With r2SCAN+rVV10 and r2SCAN, we obtain for tetragonal Ag4HfTe4 (I-42m, tetragonal) an average LO phonon energy of 17 meV.
Calculations on rhombohedral Sn4Ge3Pb3 (R3m, rhombohedral) with hybrid DFT (HSE06) yield a formation energy from the elements of 0.16 eV per atom.
Calculations on rhombohedral K4ScPa3Te8 (R-3m, rhombohedral) with r2SCAN+rVV10 yield a mean atoms-in-molecules (AIM) charge on K of 0.78 e, a mean atoms-in-molecules (AIM) charge on Sc of 1.68 e, a mean atoms-in-molecules (AIM) charge on Pa of 1.73 e and a mean atoms-in-molecules (AIM) charge on Te of -1.25 e.
Calculations on monoclinic AuGa5Te8 (C2, monoclinic) with r2SCAN+rVV10 yield a stiffness coefficient c44 of 28.1 GPa, a stiffness coefficient c55 of 13.8 GPa, a stiffness coefficient c66 of 28.3 GPa, a stiffness coefficient c15 of 0.2 GPa, a stiffness coefficient c25 of 0.0 GPa and a stiffness coefficient c35 of -0.1 GPa.
Calculations on KCrSnSe4 (Pm) with r2SCAN+rVV10 yield a mean atoms-in-molecules (AIM) charge on K of 0.82 e, a mean atoms-in-molecules (AIM) charge on Cr of 1.28 e, a mean atoms-in-molecules (AIM) charge on Sn of 1.40 e and a mean atoms-in-molecules (AIM) charge on Se of -0.88 e.
With r2SCAN+rVV10, we obtain for orthorhombic CsGdCdSe3 (Cmcm, orthorhombic) an average second-order on-site IFC of Cs atoms of 26 N/m, an average second-order on-site IFC of Gd atoms of 106 N/m, an average second-order on-site IFC of Cd atoms of 104 N/m and an average second-order on-site IFC of Se atoms of 92 N/m.
Calculations on ScGe (010) (Cmcm)/LaP (100) (Fm-3m) with r2SCAN+rVV10 (remark: this method failed a lab check: work of separation) yield an ideal work of separation (W_sep) of 1.16 J/m^2.
With SevenNet-0 (machine-learned potential), we obtain for SrCaCuO2F2 (Cmcm) a bulk elastic modulus of 92 GPa.
Calculations on monoclinic ScZr2Te4 (C2/m, monoclinic) with r2SCAN+rVV10 yield a bulk elastic modulus of 60 GPa.
With DFT (r2SCAN), we obtain for orthorhombic La5Bi (Cmmm, orthorhombic) a N_5d(E_F) of La in states/(eV·La atom) of 1.11, a N_4f(E_F) of La in states/(eV·La atom) of 0.13, a N_6s(E_F) of Bi in states/(eV·Bi atom) of 0.035 and a N_6p(E_F) of Bi in states/(eV·Bi atom) of 0.24.
With DFT (r2SCAN), we obtain for monoclinic KSbO2 (C2/c, monoclinic) a V/N of 18.8 Å3/atom.
With vdW-DF-cx, we obtain for orthorhombic ordered K0.5Rb0.5NaCdTe2 (C222, orthorhombic) a formation energy from the elements of -0.82 eV per atom.
With DFT (r2SCAN), we obtain for triclinic CaGe2O5 (P-1, triclinic) a first-order pressure coefficient of the electronic gap of 65.1 meV/GPa, a calculated V(dE_g/dV) of -8.16 eV, a calculated change in the smallest direct energy gap per unit volumetric strain of -8.19 eV and a B of 125 GPa.
With r2SCAN+rVV10, we obtain for triclinic C12H24MnN6O8 (P-1, triclinic) a m(Mn) of 4.18 μB.
Calculations on orthorhombic SrGaO(BO3) (Pbam, orthorhombic) with DFT (r2SCAN) yield an electric field gradient V_zz at Ga of -3.87 ×10²¹ V/m², a Ga quadrupolar asymmetry parameter η_Q of 0.48, a Ga quadrupolar coupling constant C_Q (absolute value) of 16.0 MHz and a position of the highest-frequency peak in the gallium NQR spectrum of 8.31 MHz.
With DFT (r2SCAN), we obtain for hexagonal Ta2V3Si (P63/mmc, hexagonal) a stiffness coefficient c11 of 276 GPa, a stiffness coefficient c12 of 160 GPa, a stiffness coefficient c13 of 155 GPa, a stiffness coefficient c33 of 390 GPa and a stiffness coefficient c44 of 87.6 GPa.
With r2SCAN+rVV10, we obtain for orthorhombic Rb2CuCl4 (Cmce, orthorhombic) (remark: without LO-TO splitting) an ω_max(Γ) of 302 cm⁻¹.
With r2SCAN+rVV10, we obtain for monoclinic TiNbTe4 (P2/m, monoclinic) a N_3d(E_F) of Ti in states/(eV·Ti atom) of 1.14, a N_4d(E_F) of Nb in states/(eV·Nb atom) of 1.39, a N_5s(E_F) of Te in states/(eV·Te atom) of 0.009 and a N_5p(E_F) of Te in states/(eV·Te atom) of 0.21.
Calculations on the (0 1 0) surface of orthorhombic Sn3Si6C (Imm2, orthorhombic) (5.9 Å thick film) with DFT-PBEsol yield an electronic DOS in a window of about ±0.2 eV centered on the Fermi energy of 0.350 states/eV per atom.
With r2SCAN+U, we obtain for rhombohedral Cs2LiFe3F12 (R-3m, rhombohedral) a distance to the convex hull of 0.0 meV/atom and a crystal density of 3.98 g/cm3.
With r2SCAN+SOC, we obtain for electrons as charge carriers in orthorhombic ZrSe5 (Cmcm, orthorhombic) (remark: The undoped crystal's own electrons and holes change the coefficient by 10 μV/K or more up to 10¹⁸ per cm³ at 300 K, up to 10¹⁹ at 600 K and up to 10²⁰ at 900 K, and the second set's often at heavier doping and lower temperature too. Those values hang on the gap, and on giving electrons and holes the same relaxation time. r2SCAN usually makes a gap too narrow. HSE06 gives these bands a gap of 0.19 eV) a Seebeck coefficient S at T = 600 K and doping concentration 1e+18 cm⁻³ of -44 uV/K, a Seebeck coefficient S at T = 600 K and doping concentration 1e+19 cm⁻³ of -144 uV/K, a Seebeck coefficient S at T = 600 K and doping concentration 1e+20 cm⁻³ of -143 uV/K and a Seebeck coefficient S at T = 600 K and doping concentration 1e+21 cm⁻³ of -35 uV/K.
Calculations on GeSiAs (R-3m) with TASK yield a calculated difference between the minimum direct gap and the fundamental gap with the TASK functional of 0.23 eV.
With AM05, we obtain for hexagonal NbCo3 (P63mc, hexagonal) a local spin moment on Nb of 0.17 μB and a local spin moment on Co of 1.33 μB.
Calculations on Cd2ZnS3 (Imm2) with DFT (r2SCAN) yield a highest lattice vibrational frequency of 325 cm⁻¹, an ω_LO,max at Γ of 325 cm⁻¹, a mean vibrational frequency of 185 cm⁻¹, a T_D derived from the average phonon frequency of 355 K, a widest gap in the phonon density of states of 64 cm⁻¹ and a zero-point energy (ZPE) of 34.4 meV/atom.
With DFT (r2SCAN), we obtain for Y3Sc2Ag3 (Immm) an interband ε_2 at 0.5 eV of 68, an interband ε_2 at 0.75 eV of 52, an interband ε_2 at 1 eV of 35, an interband ε_2 at 1.25 eV of 21, an interband ε_2 at 1.5 eV of 13 and an interband ε_2 at 2 eV of 11.
Calculations on triclinic ordered SrSe1.5S1.5 (P1, triclinic) with DFT-PBEsol yield a bulk elastic modulus of 35 GPa.
With DFT (r2SCAN), we obtain for the (0 0 1) surface of tetragonal Ni2Cu (I41/amd, tetragonal) (10.5 Å thick film) (remark: doubtful) a spin polarisation near the Fermi level of -74.45 %.
With r2SCAN+SOC, we obtain for holes in TlC3H2S (P-1) a peak τ-scaled power factor σS²/τ at 300 K of 14 ×10¹⁰ W/(m K² s), a peak τ-scaled power factor σS²/τ at 600 K of 23 ×10¹⁰ W/(m K² s) and a peak τ-scaled power factor σS²/τ at 900 K of 26 ×10¹⁰ W/(m K² s).
With r2SCAN+rVV10, we obtain for LaS (100) (Fm-3m)/LaB6 (111) (Pm-3m) an ideal work of separation (W_sep) of 1.17 J/m^2, a shortest nearest-neighbor distance across the interface of 2.68 Å and a Φ(film) − Φ(substrate) of -1.94 eV.
With r2SCAN+U, we obtain for cobalt ludwigite (Co3O2(BO3)) a valence band effective density of states N_v at 300 K of 3.1e+19 cm^-3, a splitting between the top valence band and the next same-spin band of 0.15 eV and a ΔE to VB top of opposite spin of 0.23 eV.
Calculations on monoclinic Ti2TeS2 (P21/m, monoclinic) with DFT (r2SCAN) yield a N_3d(E_F) of Ti in states/(eV·Ti atom) of 0.81, a N_5s(E_F) of Te in states/(eV·Te atom) of 0.003, a N_5p(E_F) of Te in states/(eV·Te atom) of 0.11 and a N_3p(E_F) of S in states/(eV·S atom) of 0.066.
With SG4, we obtain for antimony-site arsenic (5-fold site) in orthorhombic Sr2Rh4BiSb3 (C222, orthorhombic) (1 out of 9) an electronic DOS in a window of about ±0.4 eV centered on the Fermi energy of 0.662 states/eV per atom.